Simulation summary

* NbCuAl [I4mm]: r2SCAN meta-GGA cell volume (6 atoms) 88.15 Å³, volume per atom 14.69 Å³
* V2Fe [I4/mmm]: PET-OMat-S (machine-learned potential) cell volume 73.88 Å³, number of atoms in the cell 6
* PbHgSe2 [R-3m]: LAK cell volume (hexagonal axes, 12 atoms) 341.3 Å³
* Ga3Al3P4Sb2 [Pmm2]: PET-MAD-S 1.6 (machine-learned potential) cell volume 275.7 Å³, number of atoms in the cell 12
* Ni5O7 [C2/m]: r2SCAN+U cell volume 479.5 Å³, number of atoms in the cell 48
* Sr6AmO8 [Fm-3m]: r2SCAN meta-GGA cell volume (Z = 4) 1079 Å³
* Pb4SiGe5 [Cm]: PET-OMat-S (machine-learned potential) cell volume 606.4 Å³, number of formula units Z 2
* BAlN2 [Cm]: PET-OMat-S+D3(BJ) (machine-learned potential) cell volume (Z = 4) 129.3 Å³, volume per atom 8.083 Å³
* Ca2Ti3O8 [C2/m]: r2SCAN+U+rVV10 cell volume 318.2 Å³, number of formula units Z 2
* GeSi3O8 [C2]: rigid-ion Morse (force field) cell volume 347.7 Å³, number of formula units Z 2, volume per atom 14.49 Å³
* CuSb [P63/mmc]: rev-vdW-DF2 cell volume (4 atoms) 78.32 Å³
* Pb5Se3Te2 [C2/m]: PET-OMAD-S (machine-learned potential) cell volume 607.4 Å³, number of formula units Z 2